DFT results

Crystal	Space group	Functional	Mixing energy relative to Li3SbS4 and Li3SbSe4 in the I-42m structure [meV/atom]
Li3SbSe2S2	No. 42	r2SCAN+D3(BJ)	2.825